Calculated properties

Crystal & Symmetry & Case & Theory & Result \\
\hline
BiPt$_9$Y$_2$ & P4/mmm & - & r2SCAN meta-GGA & mean ε2 over 800–2500 nm (interband only, no Drude term) 35 \\
cupric tungstate & P-1 & for T = 600 K & r2SCAN meta-GGA & median free path ℓ of the phonons that carry heat 17 nm; thermal-conductivity-weighted median phonon group velocity 2.5 km/s; median relaxation time of heat-carrying phonons 6.2 ps \\
Au$_2$Ca$_3$As & P-3m1 & - & r2SCAN meta-GGA & 11 component of the elastic stiffness tensor in Voigt notation 91.6 GPa; 12 component of the elastic stiffness tensor in Voigt notation 40.9 GPa; 13 component of the elastic stiffness tensor in Voigt notation 35.7 GPa; 33 component of the elastic stiffness tensor in Voigt notation 62.5 GPa; 44 component of the elastic stiffness tensor in Voigt notation 24.1 GPa; 14 component of the elastic stiffness tensor in Voigt notation -0.4 GPa \\
Ba2CoNaN & P4/mmm & - & DFT (PBEsol) & atomic volume 24 Å³ per atom \\
NpS$_2$I$_2$ & C2/m & - & r2SCAN+rVV10 & in-plane electron effective mass 17 m₀; m*$_{DOS}$ (electrons) 11 m₀; effective density of states at the conduction band edge at room temperature 9.4e+20 cm^-3; energy offset of the next same-spin conduction band 0.00 eV; hole mass 3.9 m₀; in-plane effective mass of holes 3.3 m₀ \\
Co$_3$Ge$_2$ & Cmcm & - & r2SCAN meta-GGA & enthalpy of formation 0.1 eV/atom \\
VAgSrTe$_3$ & P2$_1$/m & (010) slab, 8.4 Å thick layer & HSE06 hybrid DFT & largest on-site spin moment 2.178 μB \\
manganese(II) hexafluoroarsenate & P-1 & - & r2SCAN+U+rVV10 & zz component of the Mn electric-field-gradient tensor in its principal axis system -0.98 ×10²¹ V/m²; (V$_{xx}$ − V$_{yy}$)/V$_{zz}$ at the Mn site 0.73; magnitude of e²qQ/h at the Mn site 7.85 MHz; position of the highest-frequency peak in the manganese NQR spectrum 2.17 MHz; zz component of the As electric-field-gradient tensor in its principal axis system 3.04 ×10²¹ V/m²; (V$_{xx}$ − V$_{yy}$)/V$_{zz}$ at the As site 0.23 \\